Computed values

Mg₃In₂As₄ (space group #111) | rev-vdW-DF2 | net moment 0.00 μB/formula unit
BaCa2Pt3 (space group Cmcm) | r2SCAN+rVV10 | magnetic moment 0.00 μB/formula unit
GaGe₃N₅ (space group #12) | r2SCAN | net moment 0.00 μB/formula unit
CuZnO₂ (space group #46) | PBE | total magnetic moment 0.42 μB/formula unit
NaLiMnI₄ (space group #82) | PBEsol (remark: another spin order may be lower) | magnetic moment 5.00 μB/formula unit
InOF (space group Pmmn) | rev-vdW-DF2 | total magnetic moment 0.00 μB per formula unit
SrCu2O4 (space group Ibam) | r2SCAN+U | net magnetic moment 0.00 μB per formula unit
Cu8Ge3 (space group R-3c) | r2SCAN+rVV10 | total magnetic moment 0.00 μB/formula unit
Ir₃Ga (space group #221) | r2SCAN | magnetic moment per formula unit 0.00 μB
TiGaO₃ (space group #161) | rVV10 (remark: another spin order may be lower) | net magnetic moment 1.00 μB/formula unit
C₂H₉MnNO₇P₂ (space group #9) | r2SCAN+U+rVV10 | net moment per formula unit 0.00 μB
Na2MnO3 (space group C2/m) | PBE (remark: not the ground state) | total magnetic moment per formula unit 3.0 μB
Mn₃PtN (space group #166) | PBEsol | total spin moment per formula unit 0.00 μB
V2Te2O7F2 (space group P-1) | r2SCAN+U+rVV10 (remark: the magnetic order is undecided) | total magnetic moment 2.00 μB per formula unit
Na₂LaTiO₄ (space group #13) | r2SCAN | net magnetic moment 0.00 μB per formula unit
LiUCl₅ (space group #15) | r2SCAN+U | magnetic moment per formula unit 2.00 μB